Computed values

CsKH₂F₄ (I422, #97) by r²SCAN => harmonic mean of the directional hole effective masses 3.019 m0
antifluorite dilithium selenide (Fm3̄m, #225), uniaxial strain ∥ [001]: +1.6%, transverse dimensions constant by GGA-PBE => harmonic mean of the directional hole effective masses 0.591 m0, strain energy 0.919 meV per atom, uniaxial tensile stress (negative in compression) 1.044 GPa